Computed values

1. C4 Cl17 Gd10 [P-1]: r2SCAN+rVV10 ⟨V_Bader⟩(Gd) 17.0 Å3, ⟨V_Bader⟩(C) 14.2 Å3, ⟨V_Bader⟩(Cl) 31.9 Å3
2. Ni4 P3 Y1 [P4/mmm]: r²SCAN ⟨V_Bader⟩(Y) 13.6 Å3, ⟨V_Bader⟩(Ni) 11.2 Å3, ⟨V_Bader⟩(P) 15.4 Å3
3. K3Np3HfS8 [R-3m]: r2SCAN+rVV10 ⟨V_Bader⟩(K) 21.3 Å3, ⟨V_Bader⟩(Np) 21.2 Å3, ⟨V_Bader⟩(Hf) 12.7 Å3, ⟨V_Bader⟩(S) 32.7 Å3
4. La2GaAl [Amm2]: r²SCAN ⟨V_Bader⟩(La) 27.7 Å3, ⟨V_Bader⟩(Ga) 32.9 Å3, ⟨V_Bader⟩(Al) 27.0 Å3
5. Ir1 La3 S2 [I4/mmm]: r2SCAN+rVV10 ⟨V_Bader⟩(La) 22.0 Å3, ⟨V_Bader⟩(Ir) 32.3 Å3, ⟨V_Bader⟩(S) 28.6 Å3
6. La1 P2 Pd7 [I4/mmm]: r²SCAN ⟨V_Bader⟩(La) 18.0 Å3, ⟨V_Bader⟩(Pd) 17.4 Å3, ⟨V_Bader⟩(P) 13.5 Å3
7. Li5 O5 Os1 [C2/m]: r²SCAN ⟨V_Bader⟩(Li) 3.1 Å3, ⟨V_Bader⟩(Os) 10.6 Å3, ⟨V_Bader⟩(O) 15.3 Å3
8. C4H6ClLiN2 [Pca2_1]: r2SCAN+rVV10 ⟨V_Bader⟩(Li) 3.3 Å3, ⟨V_Bader⟩(C) 10.8 Å3, ⟨V_Bader⟩(N) 23.2 Å3, ⟨V_Bader⟩(H) 6.0 Å3, ⟨V_Bader⟩(Cl) 34.9 Å3
9. Cu1 Li2 Rb1 Se2 [I4/mmm]: r2SCAN+rVV10 ⟨V_Bader⟩(Rb) 29.1 Å3, ⟨V_Bader⟩(Li) 3.9 Å3, ⟨V_Bader⟩(Cu) 20.5 Å3, ⟨V_Bader⟩(Se) 43.9 Å3
10. Au1 Np1 O8 Sc2 [C2/m]: r²SCAN ⟨V_Bader⟩(Au) 16.6 Å3, ⟨V_Bader⟩(Sc) 8.8 Å3, ⟨V_Bader⟩(Np) 13.1 Å3, ⟨V_Bader⟩(O) 13.5 Å3
11. Ag1 Mg1 S4 U1 [Imma]: r²SCAN ⟨V_Bader⟩(Ag) 22.1 Å3, ⟨V_Bader⟩(Mg) 5.7 Å3, ⟨V_Bader⟩(U) 18.5 Å3, ⟨V_Bader⟩(S) 28.6 Å3
12. C18H18O [P2_1]: r2SCAN+rVV10 ⟨V_Bader⟩(C) 10.5 Å3, ⟨V_Bader⟩(H) 6.5 Å3, ⟨V_Bader⟩(O) 17.9 Å3
13. Au1 Br6 Ni1 Rb2 [I4/mmm]: r2SCAN+U+rVV10 ⟨V_Bader⟩(Rb) 29.1 Å3, ⟨V_Bader⟩(Ni) 11.4 Å3, ⟨V_Bader⟩(Au) 20.4 Å3, ⟨V_Bader⟩(Br) 34.2 Å3
14. Ba2 Cu1 Pt3 Sb4 [P-4m2]: r²SCAN ⟨V_Bader⟩(Ba) 25.4 Å3, ⟨V_Bader⟩(Pt) 25.6 Å3, ⟨V_Bader⟩(Cu) 16.6 Å3, ⟨V_Bader⟩(Sb) 24.4 Å3
15. Mn1 Mo8 Nb2 [C2/m]: r²SCAN ⟨V_Bader⟩(Nb) 14.9 Å3, ⟨V_Bader⟩(Mo) 16.5 Å3, ⟨V_Bader⟩(Mn) 12.5 Å3
16. Mg1 Se8 Ta4 [C2/m]: r²SCAN ⟨V_Bader⟩(Mg) 6.2 Å3, ⟨V_Bader⟩(Ta) 14.0 Å3, ⟨V_Bader⟩(Se) 28.3 Å3
17. Ag1 Pd1 Sc1 [Cmcm]: r²SCAN ⟨V_Bader⟩(Sc) 11.0 Å3, ⟨V_Bader⟩(Pd) 19.5 Å3, ⟨V_Bader⟩(Ag) 22.4 Å3
18. Ag1 Se4 Sn2 Y1 [P2/m]: r2SCAN+rVV10 ⟨V_Bader⟩(Ag) 20.2 Å3, ⟨V_Bader⟩(Y) 15.6 Å3, ⟨V_Bader⟩(Sn) 23.1 Å3, ⟨V_Bader⟩(Se) 30.4 Å3
19. Be1 Cl4 In1 K1 [P2_1/m]: r2SCAN+rVV10 ⟨V_Bader⟩(K) 20.3 Å3, ⟨V_Bader⟩(Be) 1.8 Å3, ⟨V_Bader⟩(In) 30.6 Å3, ⟨V_Bader⟩(Cl) 31.3 Å3
20. Al2 La5 Ru3 [I2_13]: r²SCAN ⟨V_Bader⟩(La) 24.4 Å3, ⟨V_Bader⟩(Ru) 31.0 Å3, ⟨V_Bader⟩(Al) 15.7 Å3
21. K2Pd3ThS6 [Fmmm]: r2SCAN+rVV10 ⟨V_Bader⟩(K) 21.4 Å3, ⟨V_Bader⟩(Pd) 19.8 Å3, ⟨V_Bader⟩(Th) 20.3 Å3, ⟨V_Bader⟩(S) 27.6 Å3
22. O5 P1 W1 [P2_12_12_1]: r2SCAN+U ⟨V_Bader⟩(W) 9.7 Å3, ⟨V_Bader⟩(P) 2.7 Å3, ⟨V_Bader⟩(O) 15.9 Å3
23. La2Pd4PtGe3 [P-4m2]: r²SCAN ⟨V_Bader⟩(La) 21.3 Å3, ⟨V_Bader⟩(Pd) 19.7 Å3, ⟨V_Bader⟩(Pt) 21.7 Å3, ⟨V_Bader⟩(Ge) 17.4 Å3
24. Cu1 Ir2 [P-3m1]: r²SCAN ⟨V_Bader⟩(Ir) 14.9 Å3, ⟨V_Bader⟩(Cu) 10.7 Å3
25. Au1 Rh2 Ru1 [P4/mmm]: r²SCAN ⟨V_Bader⟩(Ru) 13.2 Å3, ⟨V_Bader⟩(Rh) 14.2 Å3, ⟨V_Bader⟩(Au) 16.7 Å3
26. Cs1 I3 Yb1 [Pnma]: r2SCAN+rVV10 ⟨V_Bader⟩(Cs) 41.1 Å3, ⟨V_Bader⟩(Yb) 17.9 Å3, ⟨V_Bader⟩(I) 53.5 Å3
27. Cu2 Hf1 In1 [Fm-3m]: r²SCAN ⟨V_Bader⟩(Cu) 15.6 Å3, ⟨V_Bader⟩(Hf) 14.5 Å3, ⟨V_Bader⟩(In) 18.4 Å3
28. Mg1 Pd4 Pt4 [I4/mmm]: r²SCAN ⟨V_Bader⟩(Mg) 5.1 Å3, ⟨V_Bader⟩(Pd) 15.6 Å3, ⟨V_Bader⟩(Pt) 17.1 Å3
29. F6 Hf1 Hg3 O2 [R-3m]: r2SCAN+rVV10 ⟨V_Bader⟩(Hg) 19.3 Å3, ⟨V_Bader⟩(Hf) 9.5 Å3, ⟨V_Bader⟩(O) 13.9 Å3, ⟨V_Bader⟩(F) 13.6 Å3
30. CaRhZn [Imma]: r²SCAN ⟨V_Bader⟩(Ca) 13.3 Å3, ⟨V_Bader⟩(Rh) 23.5 Å3, ⟨V_Bader⟩(Zn) 16.9 Å3
31. Sr2AgAu [P21/m]: r²SCAN ⟨V_Bader⟩(Sr) 22.2 Å3, ⟨V_Bader⟩(Ag) 37.0 Å3, ⟨V_Bader⟩(Au) 40.2 Å3
32. BaEuCu2S2F2 [P4mm]: r²SCAN ⟨V_Bader⟩(Ba) 23.2 Å3, ⟨V_Bader⟩(Eu) 18.2 Å3, ⟨V_Bader⟩(Cu) 12.7 Å3, ⟨V_Bader⟩(S) 23.7 Å3, ⟨V_Bader⟩(F) 13.5 Å3